Within hybrid DFT (HSE06), Zr$_3$O$_4$ in No. 139 is found to have a unit-cell volume of 170.7 Å³ and a number of atoms in the cell of 14.